Calculated properties

Task: estimate the hybrid DFT (HSE06) result for the (100) surface of Li2SnTeO6 (Pnn2) (ending in O over 2 O, from the bulk band edges).
Answer: surface electron affinity 4.92 eV